## AgAl₂Au₂Sc (space group P-3m1)
DFT-r2SCAN results
average net Bader charge per Sc atom: 1.62 e
average net Bader charge per Ag atom: -0.40 e
average net Bader charge per Au atom: -2.20 e
average net Bader charge per Al atom: 1.59 e

## Ag₄Al₂La (space group I4/mmm)
DFT-r2SCAN results
color coordinate L*: 81
CIELAB a*: -3
CIE 1976 b* coordinate: 3
CIE 1976 a,b chroma: 4